Compound, Symmetry, Theory, Result
Sc5Fe2Te2, Cmcm, r²SCAN, unit cell volume (36 atoms) 770.0 Å³
Ti5In3, P6_3/mcm, PBEsol, unit cell volume 296.5 Å³; number of formula units Z 2; volume per atom 18.53 Å³
AcSBr, Pnma, r2SCAN+rVV10, unit cell volume 342.0 Å³; number of formula units Z 4; volume per atom 28.50 Å³
B2 MgAu, Pm-3m, PBEsol, unit cell volume (Z = 1) 34.66 Å³; volume per atom 17.33 Å³